With r2SCAN+rVV10, we obtain for Rb$_2$HfBr$_4$F$_2$ [C2/m] an EFG V$_{zz}$ (Rb) of 2.56 ×10²¹ V/m², an electric field gradient asymmetry η at the rubidium nucleus of 0.75, a Rb NQCC (absolute value) of 8.26 MHz, a max. NQR freq. (Rb) of 4.50 MHz, an EFG V$_{zz}$ (Hf) of -47.8 ×10²¹ V/m² and an electric field gradient asymmetry η at the hafnium nucleus of 0.03.